r²SCAN+U gives Ni2O6W [P-1, No. 2] a unit cell volume of 764.6 Å³ and a number of atoms in the cell of 72.

HSE predicts that Sc2VAsO8 [I-4m2] has a conventional cell volume (Z = 2) of 280.0 Å³.

r²SCAN gives BiIn4P2Sb [P3m1, No. 156] a unit cell volume of 248.1 Å³ and a number of formula units Z of 1.

r²SCAN predicts that CoPt6In [P4/mmm] (remark: not the ground state) has a cell volume (Z = 1) of 123.2 Å³.

HSE predicts that Au4Bi2O5 [Pnna, No. 52] has a unit cell volume of 763.8 Å³ and a number of atoms in the cell of 44.

PET-OMat-S (machine-learned potential) gives B4Fe6MnPd [Amm2, No. 38] a cell volume V of 228.9 Å³ and a number of atoms in the cell of 24.

r²SCAN+rVV10+SOC predicts that orthorhombic CsSnBr3 [Pnma] has a unit-cell volume of 712.6 Å³ and a number of atoms in the cell of 20.

PET-OMAD-S (machine-learned potential) predicts that marcasite-type RuSb2 [Pnnm] has a unit-cell volume of 126.0 Å³ and a number of atoms in the cell of 6.

PET-OMat-S (machine-learned potential) gives Co3PtZn5 [Imm2, No. 44] a unit cell volume of 234.0 Å³, a number of formula units Z of 2 and a volume per atom of 13.00 Å³.

PET-OMat-S (machine-learned potential) gives Mo4TaW2Zr [R-3m, No. 166] a volume of the unit cell (hexagonal axes, Z = 3) of 400.3 Å³.

r²SCAN predicts that Rb2U2O7 (rubidium diuranate) [P21/c, No. 14] has a unit cell volume of 393.1 Å³ and a number of formula units Z of 2.

LDA predicts that cubic CsCdCl3 [Pm-3m] has a unit cell volume of 133.2 Å³ and a number of atoms in the cell of 5.